Crystal	Symmetry	Case	Functional	Remark	Result
orthorhombic Ag2GeTeS2	Imm2	silver vacancy, optimal growth conditions for forming the defect	r2SCAN+rVV10 with HSE06 band edges	-	defect formation energy E^f for a mid-gap Fermi level 0.38 eV
tetragonal LiBiO2	P4/nmm	-	r2SCAN+rVV10	-	Bi NQCC (absolute value) 846 MHz; maximum bismuth nuclear quadrupole resonance (NQR) frequency 141 MHz
amorphous Si61Ca22B17 oxynitride with 58% N	-	-	r2SCAN with HSE06's shift	a learned potential made the glass	calculated band gap energy by the Tauc method 5.029 eV; refractive index at a wavelength of 633 nm 1.847
P4_12_12 Ti5Si4(001)/Pm-3m SrMg(100)	-	-	r2SCAN+rVV10	-	work of separation per unit area 2.30 J m-2; closest atomic contact across the interface 2.60 Å; work function of Ti5Si4 minus that of SrMg 0.990 eV
monoclinic PtGeS3	C2/m	-	r2SCAN + spin-orbit coupling	-	undoped electrical conductivity over relaxation time along the best-conducting direction at 900 K 0.0021 ×10¹⁸ per Ω m s; undoped σ/τ along the second-best conducting axis at 900 K 0.0015 ×10¹⁸ per Ω m s
tetragonal HfGa2	I4_1/amd	-	DFT (r2SCAN)	without LO-TO splitting	highest Γ-point phonon frequency 223 cm^-1
amorphous HfSiO4 on 4H-SiC	-	-	dielectric-dependent PBE0	a learned potential made the glass	calculated band-gap energy of the gate insulator 7.56 eV
Ca2Pd3Si5	Ibam	-	DFT (r2SCAN)	-	spectral width of the indefinite-permittivity range 0.00 eV; absorptive part ε_2 of the interband dielectric function averaged from 800 to 2500 nm 39
orthorhombic TiVO4	Amm2	-	r2SCAN+U	-	total magnetic moment per atom 0.17 μB/atom
monoclinic As2Se3	C2/m	arsenic-site magnesium, lattice site 4i, frac. coords [0.3, 0, 0.86]	DD-RSH-CAM	-	(0/-) acceptor level above the valence band 0.00 eV; (0/-) acceptor level below the conduction band 0.91 eV
sigma-Ni2P2O7	P21/c	at 600 K	r2SCAN+U	-	lattice contribution to the thermal conductivity 2.1 W/(m K); lattice thermal conductivity without isotope scattering 2.1 W/(m K); lattice thermal conductivity including grain-boundary scattering (100 nm grains) 1.8 W/(m K); lattice thermal diffusivity (D_lat) 0.61 mm²/s; isochoric heat capacity per unit volume 3.43 MJ/(m³ K); C_v-weighted anharmonic phonon linewidth as % of frequency 7.5
monoclinic MoPt4Ni3	C2/m	nickel-site copper (next to 4 Mo and 8 Pt), 1 in every 12 substituted	hybrid DFT (HSE06)	doubtful: it includes the strain energy of another functional's geometry	ΔE_sub 0.38 eV
hexagonal Ca2RuSn3	P6_3/mmc	-	DFT (r2SCAN)	-	Drude plasma energy ħΩ_p 1.06 eV; rms band velocity at the Fermi level 2.64 ×10⁵ m/s; ρ_0λ product 138 ×10⁻¹⁶ Ω m²; lowest plasma frequency ω_p 0.99 eV; Drude plasma energy (maximum over directions) 1.10 eV; resistivity × MFP along the best axis 124 ×10⁻¹⁶ Ω m²
zinc-blende CdTe	F-43m	cadmium-site nickel	r2SCAN+rVV10 with HSE06 band edges	further charges may be stable	number of singly occupied orbitals in the 0 charge state 2; number of singly occupied orbitals in the -1 charge state 1
rhombohedral Cu2TeCl6	R-3	-	r2SCAN+rVV10	-	electron effective mass m* 1.10 m_e
monoclinic ZrO2	P2_1/c	pair made of oxygen-site nitrogen and zirconium-site titanium	DFT (r2SCAN)	-	association energy for N_O⁴⁺ + Ti_Zr⁰ → (N_O-Ti_Zr)⁴⁺ (isolated defects minus complex) 0.71 eV; association energy for N_O²⁺ + Ti_Zr⁰ → (N_O-Ti_Zr)²⁺ (isolated defects minus complex) 0.69 eV; association energy for N_O⁻ + Ti_Zr⁰ → (N_O-Ti_Zr)⁻ (isolated defects minus complex) 0.13 eV; association energy for N_O⁻ + Ti_Zr⁻ → (N_O-Ti_Zr)²⁻ (isolated defects minus complex) -0.25 eV
Lu3As2Se	Immm	start: r²SCAN	G0W0@r2SCAN	-	hot-electron lifetime at 2 eV (G0W0) 7.6 fs; mean free path for inelastic scattering of 2 eV electrons at the G0W0 level 5.1 nm; G0W0 quasiparticle lifetime of holes 2 eV below the Fermi level 20.6 fs; inelastic mean free path (IMFP) of 2 eV holes from G₀W₀ 9.2 nm; mean free path for inelastic scattering of 5 eV electrons at the G0W0 level 1.0 nm
monoclinic Y2Ir2Cu	C2/c	-	DFT (r2SCAN)	-	average Bader volume of Y 15.1 Å^3; average Bader volume of Ir 25.4 Å^3; average Bader volume of Cu 16.7 Å^3
cubic Rb2NaCrBr6	Fm-3m	-	r2SCAN+U+rVV10	-	average Bader charge of Rb 0.88 e; average Bader charge of Na 0.87 e; average Bader charge of Cr 1.52 e; average Bader charge of Br -0.69 e
monoclinic Hf7As4	C2/m	-	DFT (r2SCAN)	-	elastic tensor component C44 108 GPa; elastic tensor component C55 83.7 GPa; elastic tensor component C66 102 GPa; elastic tensor component C15 -0.8 GPa; elastic tensor component C25 4.9 GPa; elastic tensor component C35 -2.5 GPa
monoclinic Mg2ZnGa	P2_1/m	-	DFT (r2SCAN)	-	optical dielectric constant (real part, 633 nm) -15; dielectric loss factor ε″ at 633 nm wavelength 47
orthorhombic Sr2Fe3O3S2	Pbam	sulfur-site chlorine, 1 in every 8 substituted	r2SCAN+rVV10	doubtful: it includes the strain energy of another functional's geometry	ΔE_sub -0.11 eV
α-quartz SiO2	P3_221	pair made of oxygen-site carbon and oxygen-site carbon	hybrid DFT (HSE06)	the host may rearrange around C_O–C_O(+2)	metastable (2+/+) double donor level above the valence band 2.12 eV; metastable (2+/+) double donor level below the conduction band 5.66 eV
La5Bi4Se	Immm	-	r2SCAN+rVV10	-	bulk modulus B 56 GPa